Computed values

BeS (space group P63mc) | DFT (r2SCAN) | maximum electro-optic figure of merit n³r/ε (ε along the field): 0.49 pm/V